DFT results

[r2SCAN meta-GGA] CoNi2RhIr (P21/m, No. 11): calculated band gap with spin-orbit coupling = 0.00 eV
[r2SCAN meta-GGA] copper selenate (CuSeO4) (Pnma, No. 62): electron effective mass = 12.00 electron masses
[r2SCAN + spin-orbit coupling] CaBi2ZrO6 (R3, No. 146), electron transport: highest power factor over relaxation time (300 K) = 10 ×10¹⁰ W/(m K² s), highest power factor over relaxation time (600 K) = 19 ×10¹⁰ W/(m K² s), highest power factor over relaxation time (900 K) = 24 ×10¹⁰ W/(m K² s)
[r2SCAN+U+rVV10] RbLiFeBr4 (I-4): electrons per atom (filled shells, Rb 4p) = 6.0, band centre from the valence band top (filled shells, Rb 4p) = -9.64 eV, electrons per atom (filled shells, Fe 3d) = 6.2, band centre from the valence band top (filled shells, Fe 3d) = -3.79 eV, electrons per atom (filled shells, Br 4p) = 5.7, band centre from the valence band top (filled shells, Br 4p) = -1.79 eV
[r2SCAN meta-GGA] LaCuAl3 (I4mm, No. 107): density = 4.80 g/cm³, energy above competing phases = -31 meV/atom, cohesive energy = 4.23 eV/atom, states at Fermi level = 0.27 per eV per atom
[r2SCAN meta-GGA] TiV2Mn3 (P4/mmm, No. 123): elastic constant (C11) = 208 GPa, elastic constant (C12) = 9.1 GPa, elastic constant (C13) = -0.6 GPa, elastic constant (C33) = 114 GPa, elastic constant (C44) = 76.8 GPa, elastic constant (C66) = 70.8 GPa
[HSE06 + spin-orbit coupling] WMo2Te2Se4 (P3m1, No. 156): undoped Seebeck coefficient (a, 600 K) = -387 μV/K, undoped Seebeck coefficient (a, 900 K) = -240 μV/K
[Boltzmann equation in r2SCAN] Cd2ZnO3 (Imm2): share of the lattice thermal conductivity that is tunnelling between modes at 300 K by the Boltzmann equation in r2SCAN = 1.53 %, ratio of the best direction's lattice thermal conductivity to the worst's at 300 K by the Boltzmann equation in r2SCAN = 1.36, lattice thermal conductivity in its worst direction at 300 K by the Boltzmann equation in r2SCAN = 9.03 W/(m K), mean width of the phonons, as a share of their frequency, at 300 K by the Boltzmann equation in r2SCAN = 1.26 %, mean lattice thermal conductivity in r2SCAN at 300 K = 10.4 W/(m K)
[r2SCAN + spin-orbit coupling] paratellurite (tellurium dioxide), electron transport: Seebeck coefficient at 900 K (doping 1e+18 per cm³) = -776 μV/K, Seebeck coefficient at 900 K (doping 1e+19 per cm³) = -578 μV/K, Seebeck coefficient at 900 K (doping 1e+20 per cm³) = -379 μV/K, Seebeck coefficient at 900 K (doping 1e+21 per cm³) = -184 μV/K
[r2SCAN meta-GGA] Ca2Pd6B (P4/mmm, No. 123): plasma frequency = 3.44 eV, rms Fermi velocity = 6.00 ×10⁵ m/s, resistivity times mean free path = 26.3 ×10⁻¹⁶ Ω m², lowest plasma frequency = 3.40 eV, highest plasma frequency = 3.52 eV, resistivity times mean free path along best axis = 23.1 ×10⁻¹⁶ Ω m²
[DFT (PBEsol)] hafnium silicate (HfSiO4) (Cmmm, No. 65), (010)-plane biaxial strain: +2.4%, cell clamped out of plane: hole mass (harmonic mean over directions) = 1.650 m_e, mean in-plane stress, positive in tension = 16.52 GPa
[r2SCAN+rVV10] Sb(01-12) contact to single-layer PtTe2: unrelaxed work of separation = 0.398 J/m², spacing = 3.322 Å, work function of the contact = 4.256 eV, change of vacuum level on adding the sheet = 0.175 eV
[r2SCAN meta-GGA] NaLuO2 (R-3m): volume = 13.1 Å³ per atom
[r2SCAN meta-GGA] BeAl2Se4 (I-4, No. 82): hole mass (in the ab plane) = 0.76 m_e, hole mass (along c) = 1.3 m_e
[DFT (PBEsol)] TaNi (Pnma, No. 62): volume = 14.1 Å³ per atom
[r2SCAN+rVV10] HfGeBr6 (C2/m, No. 12): mean Bader basin volume (Hf) = 12.6 Å³, mean Bader basin volume (Ge) = 17.1 Å³, mean Bader basin volume (Br) = 35.5 Å³